layered LiRhO2, under biaxial strain of -3% in the (0001) plane, other dimensions fixed
functional: PBEsol
mean distance to the nearest neighbour: 2.050 Å
shortest distance from O to its first shell of neighbours: 2.034 Å
longest distance from O to its first shell of neighbours: 2.096 Å

CsHgBr3 [Pm-3m], cell parameters taken from CsCdBr3
functional: r²SCAN
mean distance to the nearest neighbour: 3.002 Å
mean distance from the Hg site to its 6 nearest neighbours: 2.772 Å

In2MgPb [P6_3/mmc], cell parameters taken from Na2MgPb
functional: PBEsol
mean distance to the nearest neighbour: 3.104 Å
mean distance from the In site to its 11 nearest neighbours: 3.381 Å

Sr2Bi [I4/mmm], cell parameters taken from Ca2Bi
functional: PBEsol
mean distance to the nearest neighbour: 3.207 Å
mean distance from the Sr site to its first shell of neighbours: 3.534 Å